Simulation summary

Within r²SCAN+rVV10, BaIrIn2 [No. 63] is found to have a spectral width of the hyperbolic region of 0.00 eV, a CIE 1976 a,b chroma of 5, a CIE 1976 lightness (L*) of 75, an a* (+ red, − green) of 3, a CIELAB b* of 4 and a minimum principal-axis plasma energy ħω_p,min of 2.59 eV.
In2NAs [No. 115] was studied in GGA-PBE, where its electronic DOS in a window of about ±0.2 eV centered on the Fermi energy equals 0.152 states/eV per atom.
LiBiV4O12 [No. 2] (pressurized to 5 GPa) was studied in r²SCAN, where its unit cell dimension a equals 4.947 angstrom, its length of lattice vector b equals 6.717 angstrom, its c equals 7.029 angstrom, its D_calc equals 5.012 g/cm³ and its mean nearest-neighbour distance equals 1.770 angstrom.
Within GGA-PBEsol, BAl2P3 [I-4m2] is found to have a minimum optical phonon frequency ω_min at the Γ point (imaginary modes negative) of 117.2 cm^-1, an average lattice thermal conductivity at 300 K of 43.79 W/m-K, a lattice thermal conductivity κ⊥ (normal to c) at 300 K of 49.28 W/m-K and a lattice thermal conductivity (κxx + κyy + κzz)/3 at 300 K with one isotope per element of 44.12 W/m-K.
Within r²SCAN+rVV10, Cs2LiAgPo2 [No. 51] is found to have a G of 12 GPa and a modulus of elasticity of 31 GPa.
Within r²SCAN, NpPd2Ge2 [No. 139] (NM calculation) is found to have a calculated electronic band gap of 0.0 eV.
Within an optimally tuned hybrid (PBE-based), Bi(HF2)3 [No. 200] is found to have a tuned percentage of short-range HF exchange of 41.4 % and a quadratic spread of the Wannier function used to tune the functional of 0.54 Å².
⅔ CN + ⅓ P on the C face of 3C-SiC(111) at −1% strain was studied in GGA-PBEsol (remark: counted from the hydrogen-terminated face), where its induced surface stress Δσs equals -5.17 N/m.
L10 AuCu [No. 123] (biaxially strained by +1.5% in the (001) plane) was studied in EAM (force field), where its E_strain equals 0.922 meV atom⁻¹ and its ⟨σ∥⟩ (tension positive) equals 0.613 GPa.
Within r²SCAN+rVV10, BaYAgTe3 [No. 63] is found to have an E_f of -1.5 eV/atom.
Ag4PdNiSn2 [No. 6] (biaxially strained by +2% in the (001) plane) was studied in GGA-PBEsol, where its maximum distance from Sn to its first-shell neighbors equals 2.996 angstrom and its out-of-plane strain ε⊥ for the (001) orientation equals -2.536 %.
InAl2Sb3 [I-4m2] was studied in PET-OMat-S+D3(BJ) (machine-learned potential), where its average lattice thermal conductivity at 300 K equals 13.35 W/m-K, its lattice thermal conductivity κ⊥ (normal to c) at 300 K equals 14.98 W/m-K and its lattice thermal conductivity (κxx + κyy + κzz)/3 at 300 K with one isotope per element equals 13.45 W/m-K.
CrRuO4 [No. 109] was studied in r²SCAN, where its magnetic moment per atom equals 0.0 μB per atom.
Within r²SCAN+rVV10, Cs3HgH4F [No. 140] is found to have a volume of 23 A^3/atom.
Within r²SCAN+U, Cr2F5 [No. 15] is found to have a D_calc of 3.69 g/cm³ and an energy relative to the most stable decomposition products of 10 meV atom⁻¹.
Within GGA-PBE, L12 LuAl3 is found to have an electronic DOS in a window of about ±0.2 eV centered on the Fermi energy of 0.319 states/eV per atom.